First-principles data

| compound | symmetry | case | expt. | method | remark | result |
|---|---|---|---|---|---|---|
| Ni₃Pt₃Sc₂ | Pmmm, No. 47 | - | - | r²SCAN | - | energy above hull 9 meV/atom; cohesive energy 5.68 eV/atom; states at Fermi level 0.55 per eV per atom; unenhanced Sommerfeld coefficient 10.40 mJ/(mol K²); density 12.43 g/cm³; formation energy with spin-orbit coupling -0.787 eV/atom |
| Al₆Nb | C2/m, No. 12 | +0.8% uniaxial deformation along [001] | - | PBEsol+DMFT | - | electronic heat capacity coefficient γ 8.239 mJ/(mol K²) |
| Ni₃Pd₁₂Zn | P4/mmm, No. 123 | - | - | r²SCAN | - | energy above hull 49 meV/atom; cohesive energy 4.10 eV/atom; states at Fermi level 1.20 per eV per atom; unenhanced Sommerfeld coefficient 45.3 mJ/(mol K²); density 11.14 g/cm³ |
| Y4IrSeS2 | P2/m | - | - | r²SCAN | - | energy above hull 45 meV/atom; cohesive energy 5.84 eV/atom; states at Fermi level 0.66 per eV per atom; unenhanced Sommerfeld coefficient 12.48 mJ/(mol K²); density 6.24 g/cm³; formation energy with spin-orbit coupling -1.835 eV/atom |
| ZrTaC | P3m1 | - | - | r²SCAN | - | energy above hull 93 meV/atom; cohesive energy 7.72 eV/atom; states at Fermi level 0.55 per eV per atom; unenhanced Sommerfeld coefficient 3.87 mJ/(mol K²); density 10.27 g/cm³; formation energy with spin-orbit coupling -0.636 eV/atom |
| a-Zr–Cu (65 at.% Zr and 35 at.% Cu) | - | - | - | r²SCAN | a learned potential made the glass | vibrational entropy at 300 K 4.62 k_B per atom; zero-point energy 25.5 meV/atom |
| B20 cobalt monosilicide | P2₁3, No. 198 | double counting: fixed, bands: pbesol, kelvin: 600 | CoSi (P213): Sommerfeld coefficient 1.3 mJ/(mol K²) | PBEsol+DMFT at 600 K with a fixed double counting, paramagnetic | - | paramagnet's gap by DMFT 0.0 eV; mass enhancement by DMFT 1.32; electronic heat capacity coefficient γ by DMFT, per formula unit 1.0 mJ/(mol K²); paramagnet's largest lasting local moment along one axis by DMFT 0.08 μB; largest instantaneous local moment along one axis by DMFT 1.32 μB |
| Nb₂Ru₃ | I4/mmm, No. 139 | - | - | PBEsol+DMFT | - | electronic heat capacity coefficient γ 13.095 mJ/(mol K²) |
| CoRuF6 | R-3 | - | - | r²SCAN+U | - | vibrational entropy (50 K) 13.6 J/(mol K); vibrational entropy (100 K) 49.6 J/(mol K); vibrational entropy (200 K) 125.6 J/(mol K); vibrational entropy (298 K) 185.6 J/(mol K); vibrational entropy (600 K) 311.2 J/(mol K); vibrational entropy (1000 K) 409.6 J/(mol K) |
| Ga₂MnRh₃ | P-3m1, No. 164 | - | - | r²SCAN | - | energy above hull 0.0 meV/atom; cohesive energy 4.93 eV/atom; states at Fermi level 0.21 per eV per atom; unenhanced Sommerfeld coefficient 2.94 mJ/(mol K²); density 10.21 g/cm³ |
| AuInSn | P4₂/mmc, No. 131 | - | - | r²SCAN | - | energy above hull 19 meV/atom; cohesive energy 3.21 eV/atom; states at Fermi level 0.34 per eV per atom; unenhanced Sommerfeld coefficient 2.43 mJ/(mol K²); density 9.74 g/cm³; formation energy with spin-orbit coupling -0.202 eV/atom |
| PbFCl-type lead fluoroiodide (PbIF) | - | - | - | r²SCAN+rVV10 | - | isochoric heat capacity (50 K) 39.6 J/(mol K); isochoric heat capacity (100 K) 58.8 J/(mol K); isochoric heat capacity (200 K) 69.9 J/(mol K); isochoric heat capacity (298 K) 72.3 J/(mol K); isochoric heat capacity (600 K) 74.1 J/(mol K); isochoric heat capacity (1000 K) 74.7 J/(mol K) |